DFT results

EuOsGeSi in P21/m / DFT-r2SCAN / magnetization M: 0.00 Bohr magnetons per atom
Li<sub>3</sub>Ni<sub>2</sub>(CO<sub>3</sub>)<sub>4</sub> in No. 1 / r2SCAN+U / magnetization M: 0.00 Bohr magnetons per atom
FeAu<sub>5</sub> in No. 65 / DFT-PBEsol (remark: not the ground state) / magnetization M: 0.52 Bohr magnetons per atom
Ba<sub>5</sub>Pu<sub>2</sub>O<sub>12</sub> in No. 2 / DFT-r2SCAN / magnetization M: 0.00 Bohr magnetons per atom
Li<sub>3</sub>AmBr<sub>6</sub> in No. 5 / r2SCAN+rVV10 / magnetization M: 0.60 Bohr magnetons per atom
TaNbVW in No. 216 / DFT-r2SCAN / magnetization M: 0.00 Bohr magnetons per atom
Na₃Cr₃USe₈ in R3̄m, no. 166 / DFT-r2SCAN / magnetization M: 0.73 Bohr magnetons per atom
AgGeF<sub>3</sub> in No. 61 / DFT-r2SCAN / magnetization M: 0.00 Bohr magnetons per atom